Formula; Symmetry; Case; Theory; Result
PtTaS3Se; P3m1, No. 156; -; LDA; DOS within ~0.2 eV of EF 0.602 states/eV per atom
AlZnNiZr; P-3m1, No. 164; -; HSE12s+SOC; DOS within ~0.2 eV of EF 0.374 states/eV per atom
Cu3Rh2; R-3m, No. 166; on the lattice of Au2Cu3; AM05+SOC; "DOS within ~0.2 eV of EF 1.182 states/eV per atom; maximum local spin moment 0.817 μ_B; largest single-atom μ_orb (magnitude) 0.129 μ_B"
Ga2Cu2Y; I4/mmm, No. 139; on the lattice of YZn2Ga2; N12; DOS within ~0.2 eV of EF 0.474 states/eV per atom